| Compound | Symmetry | Functional | Result |
|---|---|---|---|
| NiCuZn4 | #191 | DFT-PBE | conventional cell volume 79.52 Å³; number of formula units Z 1 |
| TbInSnCl6 | #149 | r2SCAN+rVV10 | conventional cell volume 286.0 Å³; number of atoms in the cell 9 |
| Li4ScF7 | #216 | DFT-r2SCAN | conventional cell volume (Z = 4) 590.9 Å³ |
| Cd4SSe2Te | P3m1 | MACE-MPA-0 (machine-learned potential) | conventional cell volume 493.6 Å³; number of formula units Z 2 |
| AlIn2Ga3Sb6 | P31m | MACE-MPA-0 (machine-learned potential) | conventional cell volume 381.4 Å³; number of formula units Z 1 |
| Fe31Pd32Si | I4/mmm | DFT-r2SCAN | conventional cell volume (128 atoms) 1755 Å³; volume per atom 13.71 Å³ |
| SnGeSc2S5 | R3m | rVV10 | conventional cell volume (hexagonal axes, 27 atoms) 625.8 Å³ |
| NaHoIn6 | P4/mmm | DFT-r2SCAN | conventional cell volume 195.8 Å³; number of atoms in the cell 8; volume per atom 24.48 Å³ |